| compound | space group | method | remark | result |
|---|---|---|---|---|
| CrPdAu2 | P4/mmm | optB86b-vdW | other calculations of this phase find no net moment | magnetic moment 4.15 μB/formula unit |
| GeNb2 | No. 62 | GGA-PBEsol | - | net magnetic moment 0.00 μB/formula unit |
| O6RbSbV2 | No. 121 | GGA-PBEsol | another spin order may be lower | magnetic moment 0.52 μB/formula unit |
| Al3FeMn2 | No. 123 | r²SCAN | the magnetic order is undecided | total magnetic moment 2.99 μB/formula unit |
| Mn2F5 | Cmmm | r2SCAN+U | the magnetic order is undecided | magnetic moment per formula unit 0.00 μB |
| strontium hexaborate | No. 4 | r²SCAN | - | magnetic moment 0.00 μB per formula unit |
| cubic iron monogermanide | - | r²SCAN | - | magnetic moment 0.00 μB per formula unit |
| Ag5CoSn2 | No. 160 | MS-PBEl | another spin order may be lower | magnetic moment 1.82 μB/formula unit |
| CuMn2CrO6 | C2/m | r²SCAN | - | magnetic moment 0.00 μB per formula unit |
| AlPt5Zr | No. 12 | GGA-PBEsol | - | total spin moment per formula unit 0.00 μB |
| Ba5Fe4Nd2O15Sr | No. 9 | r2SCAN+U+rVV10 | 4f moments left out; the magnetic order is undecided | net moment 10.00 μB/formula unit |
| RbTlWO4 | C2/m | r²SCAN | - | total magnetic moment 0.00 μB per formula unit |
| Bi2Pb2Po2S3 | No. 164 | r2SCAN+rVV10 | - | magnetic moment 0.00 μB per formula unit |
| HgAsP | P41212 | HSE | - | total spin moment per formula unit 0.00 μB |
| AgEuHfO6W | No. 216 | PBEsol+U | another spin order may be lower | M_tot per f.u. 6.97 Bohr magnetons |
| manganese fluorotitanate | No. 225 | LDA | other calculations of this phase find no net moment | magnetic moment 5.00 μB/formula unit |